* monoclinic La6AsP3Se2 (space group C2/m, monoclinic): r2SCAN+rVV10 elastic constant (C46) -10.4 GPa